DFT (r2SCAN) predicts that V3Mo2B6 (Cmmm, #65) has a bulk modulus B0 of 306 GPa.

r2SCAN+SOC predicts that LuAgMo2O8 (P-3m1, #164) (at 5 GPa) has an atomic volume of 15 Å^3/atom.

r2SCAN-L predicts that lanthanum diselenide (LaSe2) (P4/nmm, #129) (remark: doubtful: the cell isn't fully relaxed) has an atomic volume of 26 Å^3/atom.

DFT (r2SCAN) predicts that Co5FeS8 (F-43m, #216) has an atomic volume of 15 Å^3/atom.

r2SCAN+rVV10 gives amorphous Hf55Y33Mg12 oxide (remark: a learned potential made the glass) a density of 7.498 g/cm^3, an elastic modulus of 134.233 GPa, an average number of nearest neighbors per cation of 6.234, an average nearest-neighbor bond length of 2.166 Å and an E_form of -3.708 eV/atom.

HISS gives a neutral vacant Ba site in Ba2LaNbO6 (P21/c, #14) (40-atom cell) (remark: doubtful) a net μ_spin per cell of 2 μB.

r2SCAN+rVV10 predicts that K3LaTb2Se6 (C2/m, #12) has an electron effective mass m* of 0.57 m_0.

HSE12 gives cobalt monosilicide (CoSi) (Pnma, #62) a density of states within about 0.4 eV of the Fermi energy of 0.167 states/eV per atom.